compound  symmetry  functional  average Bader charge of Rb [e]  average Bader charge of Cu [e]  average Bader charge of H [e]  average Bader charge of P [e]  average Bader charge of O [e]
triclinic Rb2Cu(H2P2O7)2·2H2O  P-1, triclinic  r²SCAN+U  0.92  1.39  0.65  3.87  -1.49